| crystal | space group | functional | result |
|---|---|---|---|
| CoPt5Cu4 | P4/mmm | PBEsol | magnetic moment 0.27 μB per atom |
| orthorhombic AuMo4 | Fmmm | r2SCAN | enthalpy of formation 0.13 eV per atom |